Calculations on WSiC2 (P3m1) with GGA-PBEsol yield a volume of the conventional unit cell of 183.1 Å³, a number of atoms in the cell of 16 and a volume per atom of 11.44 Å³.
Calculations on NbO₃Rb (R3m) with GGA-PBEsol yield a volume of the conventional unit cell (hexagonal axes) of 201.2 Å³, a number of formula units Z of 3 and a volume per atom of 13.41 Å³.
With SevenNet-l3i5 (machine-learned potential), we obtain for Cd₂O₄Sn (Pbam) a volume of the conventional unit cell of 186.4 Å³, a number of formula units Z of 2 and a volume per atom of 13.31 Å³.
Calculations on D022 Al₃Ti with EAM (force field) (remark: doubtful: it relaxed to a cell whose proportions differ from the given one's by over 8%) yield a volume of the conventional unit cell (8 atoms) of 136.6 Å³ and a volume per atom of 17.08 Å³.
With HSE06, we obtain for AsGa₂H₃P₂SeZn (Pm) a volume of the conventional unit cell (10 atoms) of 187.8 Å³.
Calculations on IrSn₂ (Fm3̄m) with HISS+SOC yield a volume of the conventional unit cell of 250.9 Å³, a number of formula units Z of 4 and a volume per atom of 20.91 Å³.
With PET-OMat-S (machine-learned potential), we obtain for ordered Zr₀.₂₅Hf₀.₇₅Si₀.₇₅Ge₀.₂₅ (Pm) a volume of the conventional unit cell of 140.7 Å³ and a number of atoms in the cell of 8.
Calculations on GaInS₂ (I222) with r²SCAN yield a volume of the conventional unit cell of 375.4 Å³ and a number of formula units Z of 4.
With PET-OMAD-S+D3(BJ) (machine-learned potential), we obtain for H2SO3 (P1) a volume of the conventional unit cell (Z = 2) of 131.0 Å³.
With r2SCAN+rVV10, we obtain for AsAuK₂S₄ (P2₁/m) a volume of the conventional unit cell of 419.0 Å³ and a number of atoms in the cell of 16.
With rev-vdW-DF2, we obtain for K3SmAs2S8 (C2/c) a volume of the conventional unit cell of 1521 Å³, a number of formula units Z of 4 and a volume per atom of 27.16 Å³.
With r²SCAN, we obtain for CuIrO2 (P63/mmc) a volume of the conventional unit cell of 97.76 Å³ and a number of formula units Z of 2.